Calculated properties

Q: What does DFT-PBEsol give for HfZr$_3$N$_4$ [P4/mmm, tetragonal]?
A: The phonon-limited resistivity at 300 K is 11.9 μΩ cm.

Q: What does DFT-r2SCAN give for Lu4BiO4I [Cmmm]?
A: The volume is 18.6 Å³ per atom.

Q: What does DFT-r2SCAN give for Pb$_2$TeO$_6$ [P312, trigonal]?
A: The formation energy is -1.13 eV per atom.

Task: estimate the r²SCAN+rVV10 result for Li$_2$SnBi [P4/mmm, tetragonal].
Answer: share of sunlight that a flat surface absorbs 16 %, plasmonic quality −ε1/ε2 at 633 nm 5.61, reflectance at 633 nm 89 %, contrast of the reflectance between polarisations at 633 nm 16 points and ratio of the second-greatest to the greatest of the three principal plasma energies 1